Simulation summary

## Pt5 Se6 Te4 in P3m1
HSE06+D3(BJ) results
lowest optical phonon at the zone centre (negative if imaginary): 29.89 cm⁻¹